pyrochlore bismuth platinate, electrons as charge carriers / HSE06 + SOC / maximum S²σ/τ at 300 K 28 ×10¹⁰ W/(m K² s) / maximum S²σ/τ at 600 K 36 ×10¹⁰ W/(m K² s) / maximum S²σ/τ at 900 K 39 ×10¹⁰ W/(m K² s)
YFeO3 (P63/mmc) / r2SCAN+U / elastic constant C11 258 GPa / elastic constant C12 126 GPa / elastic constant C13 141 GPa / elastic constant C33 241 GPa / elastic constant C44 98.8 GPa
Fe1 Ir4 P3 Y2 (P-4m2) / r²SCAN (remark: metallic, and in good metals electrons carry most of the heat) / bulk modulus divided by modulus of rigidity 2.28 / speed of sound (longitudinal) 5.32 km s⁻¹ / shear wave velocity 2.80 km s⁻¹ / mean acoustic wave velocity 3.13 km s⁻¹ / T_Debye 370 K / minimum phonon thermal conductivity 0.96 W/m·K
Ba2Mg2B2TeO10 (Cmce) / r²SCAN / average volume of barium atoms by Bader partitioning 22.3 Å³ / average volume of magnesium atoms by Bader partitioning 4.8 Å³ / average volume of boron atoms by Bader partitioning 1.6 Å³ / average volume of tellurium atoms by Bader partitioning 8.5 Å³ / average volume of oxygen atoms by Bader partitioning 14.3 Å³